Simulation summary

Formula & Space group & Method & Result & measured \\
\hline
As2 Cu1 Sb1 & P$\bar{4}$m2 & r2SCAN+rVV10 & bulk modulus 71 GPa & - \\
Hf2Ta2HgSi & F222 & DFT-HSE06 & calculated band gap 0.0 eV & - \\
Ag1 Ba1 La1 S2 Te1 & Cmcm & r2SCAN+SOC & undoped Seebeck coefficient (a, 900 K) 140 μV/K; undoped Seebeck coefficient (b, 900 K) -954 μV/K & - \\
2H-aluminum monophosphide & - & DFT-PBEsol & lowest optical phonon at the zone centre (negative if imaginary) 99.09 cm⁻¹; mean lattice thermal conductivity at 300 K 75.70 W/(m K); lattice thermal conductivity across the c axis at 300 K 76.25 W/(m K); lattice thermal conductivity along the c axis at 300 K 74.59 W/(m K); mean lattice thermal conductivity at 300 K with a single isotope of each element 75.70 W/(m K) & AlP (F-43m): thermal conductivity = 0.9 W/(cm K) (300 K); AlP (zincblende, F-43m): thermal conductivity = 90 W/(m K) (298 K) \\
neodymium ruthenium germanide (Nd$_{3}$Ru$_{2}$Ge$_{2}$) & Pbcm & DFT-r2SCAN & field gradient Vzz (Ru) 15.5 ×10²¹ V/m²; field gradient's asymmetry (Ru) 0.45; quadrupole coupling size (Ru) 172 MHz; highest NQR line (Ru) 49.8 MHz & - \\
magnesium chromium tin selenide (MgCr$_{2}$SnSe$_{6}$) & R3 & DFT-r2SCAN & mean phonon frequency (Mg) 224 cm-1; mean phonon frequency (Cr) 203 cm-1; mean phonon frequency (Sn) 129 cm-1; mean phonon frequency (Se) 148 cm-1 & - \\
nickel manganese telluride (NiMn$_{2}$Te$_{4}$) & C2/m & DFT-r2SCAN & states at the Fermi level 0.35 per eV per atom & - \\
cerium uranium nitride (Ce$_{2}$UN$_{4}$) & Pbam & DFT-HSE06 & calculated least direct gap 1.05 eV & - \\